{"compound": "VWTa₂C₄", "space_group": "#166", "method": "DFT-PBEsol", "atomic volume [Å^3/atom]": 10.3}
{"compound": "RbLiPuS3", "space_group": "Cmcm", "method": "r2SCAN+rVV10", "hole effective mass along the a axis [m_0]": 0.78, "hole effective mass along [001] [m_0]": 1.6, "b-axis hole effective mass [m_0]": 20}
{"compound": "zirconium diphosphide", "space_group": "#191", "method": "DFT-HSE06", "min. optical phonon freq. at Γ (imag. as negative) [cm⁻¹]": 100.8}
{"compound": "BiTaS4", "space_group": "C2/m", "method": "r2SCAN+rVV10", "bulk modulus B0 [GPa]": 36}
{"compound": "Na₃Tm₂ScTe₆", "space_group": "#12", "method": "r2SCAN+rVV10", "remark": "4f levels left out", "convex hull distance ΔE_hull [meV per atom]": 3, "density [g cm⁻³]": 5.68, "formation energy with SOC [eV per atom]": -1.483}
{"compound": "Sc₆AuAl₃", "space_group": "#11", "method": "DFT-r2SCAN", "partial DOS of Sc 3d states at EF per eV and Sc atom": 0.83, "partial DOS of Au 5d states at EF per eV and Au atom": 0.080, "partial DOS of Al 3p states at EF per eV and Al atom": 0.24}
{"compound": "Sc₂MnSi₂", "space_group": "#127", "method": "DFT-r2SCAN", "resistivity × MFP, worst axis [×10⁻¹⁶ Ω m²]": 25.6}
{"compound": "a-ZrAlSiHfON (20.1 at.% Zr, 9.3 at.% Al, 7.3 at.% Si, 1.9 at.% Hf, 39.3 at.% O and 22.1 at.% N)", "method": "r2SCAN+rVV10", "remark": "a learned potential made the glass; this method failed its lab check; its conductivities tend to be low", "Allen-Feldman thermal conductivity at 300 K [W m⁻¹ K⁻¹]": 0.937, "heat diffusivity at 300 K [mm²/s]": 0.396}
{"compound": "KAg2PS4", "space_group": "I-42m", "system": "holes", "method": "HSE06 with spin–orbit coupling", "thermoelectric power (TEP) at 600 K with doping of 1e+18 per cubic centimetre [μV/K]": 529, "thermoelectric power (TEP) at 600 K with doping of 1e+19 per cubic centimetre [μV/K]": 334, "thermoelectric power (TEP) at 600 K with doping of 1e+20 per cubic centimetre [μV/K]": 170, "thermoelectric power (TEP) at 600 K with doping of 1e+21 per cubic centimetre [μV/K]": 94}
{"compound": "TiSnO₄", "space_group": "#8", "method": "r2SCAN shifted to the HSE06 gap", "zero-frequency electronic refractive index": 2.14, "electronic part of the relative permittivity (εel)": 4.60, "refractive index at 589 nm": 2.21, "birefringence Δn at long wavelengths": 0.155, "birefringence at 589 nm": 0.166, "V-number": 24}
{"compound": "W₃MoSe₄S₄", "space_group": "#156", "method": "r2SCAN+rVV10 and r2SCAN", "remark": "signs depend on the cell's orientation", "piezoelectric modulus e15 [C/m²]": 0.00, "piezoelectric modulus e22 [C/m²]": 0.05, "piezoelectric modulus e31 [C/m²]": 0.00, "piezoelectric modulus e33 [C/m²]": 0.00}
{"compound": "NiFe2Se3", "space_group": "R-3c", "method": "r2SCAN+rVV10", "largest site-resolved magnetic moment [μB]": 3.30, "μ_0M_s [T]": 0.00, "magnitude of the spin polarization at the Fermi level [%]": 0.00, "energy advantage of parallel spin alignment over the best alternative arrangement [meV per magnetic atom]": -38}
{"compound": "Pd₅SiSb", "space_group": "#123", "method": "DFT-r2SCAN", "bulk modulus B0 [GPa]": 168}
{"compound": "AmIF", "space_group": "#129", "method": "r2SCAN+rVV10", "shear modulus [GPa]": 16.1, "Young's modulus [GPa]": 39.9, "Poisson ratio (ν)": 0.24, "density [g cm⁻³]": 8.48, "bulk modulus −V(∂P/∂V) [GPa]": 17.9, "universal anisotropy index A^U": 5.2}
{"compound": "Ti3Ni4Si4", "space_group": "Immm", "method": "DFT-r2SCAN", "elastic stiffness constant C44 [GPa]": 103, "elastic stiffness constant C55 [GPa]": 109, "elastic stiffness constant C66 [GPa]": 130}
{"compound": "Cu₂ZnSiS₂Se₂", "space_group": "#42", "system": "-2% biaxial strain parallel to (001)", "method": "DFT-HSE06", "calculated bandgap energy [eV]": 2.09}
{"compound": "C₃₂H₂₆O₂", "space_group": "#2", "method": "DFT-HSE06", "calculated smallest valence-to-conduction band separation at the same k-point [eV]": 2.21, "calculated energy gap including spin-orbit interaction [eV]": 2.21}
{"compound": "(100) CdHg₂S₃ surface", "space_group": "#36", "system": "6.2-Å-thick slab", "method": "HISS+SOC", "calculated bandgap energy [eV]": 3.17}
{"compound": "LaVGe", "space_group": "#129", "method": "DFT-r2SCAN", "atomic volume [Å^3/atom]": 22.6}
{"compound": "germanium dioxide", "space_group": "#141", "method": "DFT-PBEsol", "magnetization M [Bohr magnetons per atom]": 0.00}
{"compound": "potassium tetraperoxoniobate", "space_group": "#121", "method": "DFT-r2SCAN", "shear modulus [GPa]": 18.5, "Young's modulus [GPa]": 47.8, "Poisson ratio (ν)": 0.29, "density [g cm⁻³]": 3.12, "bulk modulus −V(∂P/∂V) [GPa]": 36.7, "universal anisotropy index A^U": 0.83}
{"compound": "CuMnSbS4", "space_group": "Imma", "system": "at 600 K", "method": "DFT-r2SCAN", "remark": "metallic, and in good metals electrons carry most of the heat; the lattice part leaves out scattering by electrons, so may be too high", "lattice thermal conductivity along the a axis within a single 100 nm grain [W m⁻¹ K⁻¹]": 1.3, "grain-interior phonon thermal conductivity parallel to b at 100 nm grain size [W m⁻¹ K⁻¹]": 1.6, "grain-interior phonon thermal conductivity parallel to c at 100 nm grain size [W m⁻¹ K⁻¹]": 1.3}
{"compound": "Ba₆Sc₂Ga₄O₁₅", "space_group": "#13", "method": "DFT-r2SCAN", "Ga 4p electron count per atom (filled states)": 0.8, "centroid of the occupied Ga 4p PDOS (E_VBM = 0) [eV]": -2.66, "O 2p electron count per atom (filled states)": 5.2, "centroid of the occupied O 2p PDOS (E_VBM = 0) [eV]": -1.41}
{"compound": "SrLaCuTe₂S", "space_group": "#63", "method": "r2SCAN+rVV10", "E_form [eV per atom]": -1.61}
{"compound": "LiBeSb", "space_group": "#186", "method": "DFT-r2SCAN", "elastic stiffness constant C11 [GPa]": 133, "elastic stiffness constant C12 [GPa]": 30.5, "elastic stiffness constant C13 [GPa]": 17.8, "elastic stiffness constant C33 [GPa]": 127, "elastic stiffness constant C44 [GPa]": 47.1}
{"compound": "MgGaS₂Cl", "space_group": "#160", "method": "r2SCAN+rVV10", "E_form [eV per atom]": -1.42}
{"compound": "Co4SnS8", "space_group": "F-43m", "system": "(210) surface, no spin", "method": "DFT-r2SCAN", "surface formation energy [J/m^2]": 0.54}
{"compound": "In₂Ga₂S₅Se", "space_group": "#5", "method": "DFT-HSE06", "min. optical phonon freq. at Γ (imag. as negative) [cm⁻¹]": 57.89}
{"compound": "(101̄1) Cu₇Al₆ surface", "space_group": "#166", "system": "4.1-Å-thick slab", "method": "DFT-PBEsol", "surface formation energy [J/m^2]": 1.49}
{"compound": "Sc₆MnIr₅", "space_group": "#65", "method": "DFT-r2SCAN", "partial DOS of Sc 3d states at EF per eV and Sc atom": 0.19, "partial DOS of Mn 3d states at EF per eV and Mn atom": 0.20, "partial DOS of Ir 5d states at EF per eV and Ir atom": 0.26}
{"compound": "K2ReOBr5", "space_group": "I4mm", "method": "r2SCAN+rVV10", "NN Re–O separation [Å]": 1.68, "NN Re–Br separation [Å]": 2.54, "NN K–Br separation [Å]": 3.49}
{"compound": "C₁₂H₈Cl₂CoN₄S₂", "space_group": "#2", "method": "r2SCAN+rVV10", "elastic stiffness constant C44 [GPa]": 5.4, "elastic stiffness constant C55 [GPa]": 7.1, "elastic stiffness constant C66 [GPa]": 9.5, "elastic stiffness constant C14 [GPa]": -0.5, "elastic stiffness constant C15 [GPa]": 0.4, "elastic stiffness constant C16 [GPa]": -3.5}